CaBr3 in P-1
functional: r²SCAN
volume of the conventional unit cell (Z = 2): 266.6 Å³

tetragonal La$_2$ScIr$_3$Ge$_4$ in P-4m2, #115
functional: r²SCAN
volume of the conventional unit cell: 197.6 Å³
number of atoms in the cell: 10